First-principles data

Formula  Symmetry  System  Theory  Remark  Result
orthorhombic Co6HfTiNbSi6  Fmm2  -  DFT-PBEsol  -  volume per atom 12.6 Å3/atom
monoclinic UTiCl6  C2/m  -  r2SCAN+U+rVV10  -  band center ε_3p − E_VBM of occupied Cl states -3.95 eV
amorphous tin zinc oxide (Zn/(Sn+Zn) = 0.29)  -  -  DFT-r2SCAN  a learned potential made the glass  zero-frequency dielectric constant 14.532
tetragonal HoOCl  P4/nmm  T = 600 K  DFT-r2SCAN  -  median v_g (heat carriers, highest-κ direction) 2.3 km/s; κ-weighted median phonon lifetime for transport along the most conductive direction 1.4 ps
film of NbIr on β-Ga2O3(100)  -  -  r2SCAN with HSE06 band edges  this method failed its lab check  electron injection barrier 0.24 eV; hole injection barrier 3.95 eV
rhombohedral Sn3TeS8  R-3m  -  r2SCAN + SOC  The undoped crystal's own electrons and holes change the coefficient by 10 μV/K or more up to 10¹⁹ per cm³ at 600 K and up to 10¹⁹ at 900 K, and the second set's often at heavier doping and lower temperature too. Those values, of which some even have their sign reversed, hang on the gap, and on giving electrons and holes the same relaxation time. r2SCAN usually makes a gap too narrow. HSE06 gives these bands a gap of 0.96 eV  σ/τ at zero doping and T = 300 K 9.9e-05 ×10¹⁸ per Ω m s; σ/τ at zero doping and T = 600 K 0.056 ×10¹⁸ per Ω m s; σ/τ at zero doping and T = 900 K 0.56 ×10¹⁸ per Ω m s
monoclinic Rb2WO4(100)  C2/m  terminated by Rb over O  DFT-r2SCAN  -  Δz of surface Rb (positive away from the slab center) -0.17 angstrom
trigonal CsY(SO4)2  P-3  -  DFT-r2SCAN  -  distance between the nearest sulfur and oxygen atoms 1.45 angstrom; distance between the nearest yttrium and oxygen atoms 2.24 angstrom; distance between the nearest cesium and oxygen atoms 3.24 angstrom
rhombohedral Sr3YCoO6  R-3c  T = 600 K  r2SCAN+U  -  a-axis lattice thermal conductivity 3.2 W/mK; κ_lat (b axis) 3.2 W/mK; lattice thermal conductivity κ_l in the c direction 4.9 W/mK
orthorhombic Al2PAsO8  Cmmm  [001], [100] shear strain component = +3.6%  PET-MAD-S 1.6 (machine-learned potential)  -  minimum optical phonon frequency ω_min at the Γ point (imaginary modes negative) 193.0 1/cm
Ba6PtS5  C2/m  (010) surface, 20.1 Å film  DFT-PBEsol  -  specific surface energy 0.72 J m⁻²
tetragonal Sr4Mn3O10  I4/mmm  -  r2SCAN+U  -  largest sphere-integrated spin magnetic moment 2.54 μ_B
tetragonal Zr4TiC5  I4/mmm  -  PBEsol+DMFT  -  largest paramagnetic-state d-shell local moment at long times 0.034 μ_B; instantaneous d-shell moment (maximum over sites) 1.475 μ_B; quasiparticle mass renormalization 1.010
rhombohedral PrZnPO  -  -  DFT-HSE06  -  κ_L along the highest-κ_L direction (BTE, HSE06, 300 K) 10.94 W/mK
tetragonal SiO2  I41/amd  relaxed from anatase  DFT-HSE06  doubtful: it includes the strain energy of another functional's geometry  ΔE (vs. I41/amd phase) 210.2 meV per atom
SrCaTi2Ge2O10  P21  -  derived from AMSET without the carriers' screening of phonons (r2SCAN's bands fitted to HSE06's, with spin-orbit coupling), and from the phonons' Boltzmann equation (r2SCAN)  -  maximum p-type thermoelectric figure of merit at 900 K (κ_L scaled from 300 K) 0.0749